crystal, space group, case, method, remark, CBM effective mass [mₑ]
NaO8Se2Tl, C2/m, -, r2SCAN meta-GGA, -, 0.59
ordered Mg0.125Cd0.5Zn0.375S, P3m1, -, r2SCAN meta-GGA, -, 0.20
C7H11N3O5, P21, -, r2SCAN+rVV10, -, 20.00
SSeZr, Pmn21, -, r2SCAN+rVV10, -, 0.73
BaSbO3, C2/m, -, DFT-LDA, doubtful, 0.26
ordered CdSn0.5Si0.5P2, I-4, carriers: electrons, "HSE06 with spin-orbit coupling where it matters, over all directions", -, 0.16
Ag2CaF8Zn, P-1, -, r2SCAN meta-GGA, -, 12.00
S6SrU2, P-31m, -, r2SCAN+rVV10, -, 16.00